Calculated properties

When NiCo4VS8 (R3m) is calculated with r²SCAN, the ΔE_hull is 29 meV/atom, the cohesion energy is 4.34 eV/atom and the D_calc is 4.75 g/cm3.

When lanthanum manganese selenide (La₄MnSe₇) (Cm) is calculated with r2SCAN+rVV10, the ΔE_hull is 69 meV/atom, the cohesion energy is 5.32 eV/atom and the D_calc is 5.76 g/cm3.

When Sr3(BO3)2 (R-3c) is calculated with r²SCAN, the ΔE_hull is 0.0 meV/atom, the cohesion energy is 6.26 eV/atom and the D_calc is 4.26 g/cm3.

We ran r²SCAN on CuCrHfS4 (P2) and found that its ΔE_hull is 81 meV/atom, its cohesion energy is 4.82 eV/atom, its D_calc is 5.41 g/cm3 and its formation energy E_f calculated with spin–orbit coupling (SOC) is -1.171 eV/atom.